Mo-Pd-Au compound Mo2Pd3Au3 in Pmmn; DFT-PBEsol; volume of the conventional unit cell 247.4 Å³; number of formula units Z 2